crystal; space group; method; result
germanium disulphide-II; -; r2SCAN-L; "unit-cell volume 288.4 Å³; number of formula units Z 4"
In₃AlN₃P; Cm; MS-B86bl; unit-cell volume (Z = 2) 264.4 Å³
germanium-I; -; LDA; unit-cell volume (8 atoms) 177.7 Å³
SrZr₄Al₂C₃; P3̄m1; r²SCAN; unit-cell volume (10 atoms) 177.6 Å³
beta-indium(II) selenide; -; PBE+D4+SOC; unit-cell volume (8 atoms) 235.0 Å³
BVO4; I-4; vdW-DF; "unit-cell volume 169.4 Å³; number of formula units Z 2"
TiSn₃S₂Se₆; P3m1; LDA; unit-cell volume (Z = 1) 278.6 Å³
Au₂SbAsS₄; P1; GGA-PBEsol; "unit-cell volume 194.3 Å³; number of atoms in the cell 8"